Simulation summary

| crystal | space group | theory | result |
|---|---|---|---|
| Cs3Pd2Cl7 | I4/mmm, No. 139 | r2SCAN+rVV10 | effective mass of holes in the a–b plane 0.33 m0; effective mass of holes in the c direction 9.5 m0 |
| KNa2RuCl6 | R3, No. 146 | r2SCAN+rVV10 | effective mass of holes in the a–b plane 9.9 m0; effective mass of holes in the c direction 7.0 m0 |
| GaAl2SnSe6 | C2/c, No. 15 | r2SCAN+rVV10 | effective mass of holes at an angle of 16° to [10−1] 2.0 m0; effective mass of holes at an angle of 22° to [101] 2.7 m0; hole eff. mass (b direction) 4.6 m0 |
| La2CdO2Se2 | P42/nmc | r2SCAN | effective mass of holes in the a–b plane 0.74 m0; effective mass of holes in the c direction 4.2 m0 |
| K2HgGeCl6 | R3 | r2SCAN+rVV10 | effective mass of holes in the a–b plane 0.68 m0; effective mass of holes in the c direction 0.66 m0 |
| Rb3Tm(BO3)2 | P-3m1, No. 164 | r2SCAN | effective mass of holes in the a–b plane 1.4 m0 |
| FeAlF6 | P-31c, No. 163 | r2SCAN+U | effective mass of holes in the a–b plane 16 m0; effective mass of holes in the c direction 28 m0 |
| C14H12Br2HgN2O4 | C2/c, No. 15 | r2SCAN+rVV10 | effective mass of holes in the c direction 3.5 m0; hole eff. mass (b direction) 3.8 m0 |
| Sr3H5Cl | Cmcm, No. 63 | r2SCAN | hole effective mass along a 0.52 m0; effective mass of holes in the c direction 0.55 m0; hole eff. mass (b direction) 20 m0 |
| LiAgThSe3 | Cmcm, No. 63 | r2SCAN+rVV10 | hole eff. mass (b direction) 0.34 m0; effective mass of holes in the c direction 1.8 m0; hole effective mass along a 2.3 m0 |
| C11H17NO3 | P1, No. 1 | r2SCAN+rVV10 | mh* (6° from b) 3.4 m0; effective mass of holes at an angle of 10° to [111] 8.3 m0 |
| Sr2CrBr6 | P21/c, No. 14 | r2SCAN+U+rVV10 | hole eff. mass (b direction) 5.5 m0; effective hole mass along a direction 19° from the a axis 14 m0; effective mass of holes at 19° to the ab-plane normal 38 m0 |